DFT results

Crystal & Space group & Case & Theory & Remark & Result \\
\hline
rhombohedral BaAs$_{2}$B$_{2}$O$_{7}$ & #155 & - & HSE06+BSE & - & E$_{B}$ of the lowest-lying direct exciton 1.009 eV; lowest optically allowed excitonic transition energy 4.551 eV; n at 589 nm including e–h interaction 1.939 \\
CsAuSnSe3 & C2/m & - & r2SCAN+rVV10 & - & minimum Au–Se interatomic distance 2.42 Å; minimum Sn–Se interatomic distance 2.52 Å; minimum Cs–Au interatomic distance 3.69 Å \\
orthorhombic La$_{2}$ZnGe$_{3}$ & #44 & - & r2SCAN meta-GGA & - & V/N 23.3 Å3/atom \\
SrSi–AlGaAs$_{2}$(001) interface & - & - & r2SCAN with HSE06 band edges & this method failed its lab check & n-type Schottky barrier 1.04 eV; p-type Schottky barrier 0.70 eV \\
Mo5RuPtAl & Pmm2 & neutral Ru vacancy, 32-atom cell & DFT (PBEsol) & - & density of states within about 0.4 eV of the Fermi energy 0.688 states/eV per atom \\
monoclinic CaAgSn$_{2}$Se$_{4}$ & #10 & - & r2SCAN+rVV10 & - & minimum Ca–Se interatomic distance 2.89 Å; minimum Ag–Se interatomic distance 2.90 Å; minimum Sn–Se interatomic distance 2.92 Å \\
triclinic MgAl$_{2}$Te$_{3}$Se & #1 & - & r2SCAN+rVV10 and r2SCAN & - & maximum thickness-shear-mode (TSM) coupling coefficient k² 1.1 %; highest transverse thin-film piezoelectric coefficient e$_{31}$,f 0.17 C m⁻²; highest piezoelectric harvester figure of merit 0.36 GPa \\
monoclinic Na$_{2}$Ga$_{2}$O$_{2}$SeS & #6 & - & r2SCAN meta-GGA & - & zz component of the Se electric-field-gradient tensor in its principal axis system -21.7 ×10²¹ V/m²; EFG asymmetry (Se) 0.50; zz component of the S electric-field-gradient tensor in its principal axis system -9.86 ×10²¹ V/m²; EFG asymmetry (S) 0.90; magnitude of the S quadrupole coupling constant 16.5 MHz; maximum sulfur nuclear quadrupole resonance (NQR) frequency 9.33 MHz \\
CoSi(100) (P2$_{1}$3) on a PbS(100) (Fm$\bar{3}$m) substrate & - & - & r2SCAN+rVV10 & this method failed a lab check: work of separation & work of separation W$_{sep}$ 1.45 J/m² \\
tetragonal EuIr$_{2}$Si$_{2}$ & #139 & - & BLYP & - & heat of formation -0.89 eV per atom \\
C10H10N2S6Zn & C2/c & - & r2SCAN+rVV10 & - & V/N 13.5 Å3/atom \\
(1 0 1) tetragonal MgCdSi$_{2}$P$_{4}$ surface & #82 & terminated by half a layer of P over Mg, from the bulk band edges & HSE06 hybrid DFT & - & surface electron affinity 3.27 eV \\